Simulation summary

- Ba₂Ga₄Ge₃Sn in P4̄m2: r²SCAN mean interband ε2 from 800 to 2500 nm 20
- LaTh3N4 in Cmmm: r²SCAN interband ε2 (3 eV) 1.9, interband ε2 (5 eV) 5.2
- Zn2Hg2SeTe3 in P3m1, -2.4% biaxial strain in the (10-10) plane: WC energy relative to the unstrained cell 8.672 meV/atom, mean in-plane stress, positive in tension -1.854 GPa
- PdS₃Si in C2/m, Fe incorporated on the Pd sublattice, 1 of 6 replaced: r²SCAN net spin moment of the cell 4 μB, largest spin moment on one atom 3.458 μB